Computed values

Formula, Symmetry, Case, Method, Remark, Magnetic moment per atom [μ_B/atom]
NpPd2Si2, I4/mmm, +2.4% (110) biaxial strain, DFT (r2SCAN), not the ground state, 0.82